Simulation summary

MgGePAs (space group R3m, no. 160) by DFT (LDA) => volume of the unit cell (hexagonal axes) 279.2 Å³, number of atoms in the cell 12
Ga2SrBaGe2 (space group P4mm, no. 99) by r²SCAN+SOC => unit cell volume (6 atoms) 165.0 Å³
Ru4NbTi3 (space group Pmmm, no. 47) by DFT (LDA) => cell volume (Z = 1) 113.8 Å³
Co2VHfSi2 (space group Pmc21, no. 26) by SevenNet-0 (machine-learned potential) => unit cell volume 159.6 Å³, number of atoms in the cell 12
AlNa2F5 (space group P4/mmm, no. 123) by hybrid DFT (HSE06) => volume of the unit cell (Z = 1) 108.8 Å³, volume per atom 13.60 Å³
Ti3HfN4 (space group Cmmm, no. 65) by DFT-PBEsol => unit-cell volume 157.9 Å³, number of atoms in the cell 16
CsY3In2Se6 (space group P-1) by r²SCAN+rVV10 => unit cell volume (Z = 1) 373.0 Å³, volume per atom 31.08 Å³
IrCoLuGe2 (space group I-4m2, no. 119) by DFT (r2SCAN) => cell volume (Z = 2) 162.0 Å³
SnInAg6 (space group P-6m2, no. 187) by GAM => unit-cell volume (8 atoms) 161.3 Å³
PtRh (space group P4/mmm, no. 123) by DFT-PBEsol => volume of the unit cell (2 atoms) 28.66 Å³
HgRb2GeSe4 (space group I-42m, no. 121) by SCAN+rVV10 => conventional cell volume 467.1 Å³, number of atoms in the cell 16
FeMnCaSi2 (space group I-4m2, no. 119) by DFT (r2SCAN) => unit-cell volume (Z = 2) 163.8 Å³